Formula; Symmetry; System; Functional; Transition level above valence band (-1/-3) [eV]; Transition level below conduction band (-1/-3) [eV]; Transition level above valence band (-3/-4) [eV]; Transition level below conduction band (-3/-4) [eV]
BaGeF6; R-3m; Cr on Ge's site; DD-RSH-CAM; 11.30; 1.59; 11.85; 1.04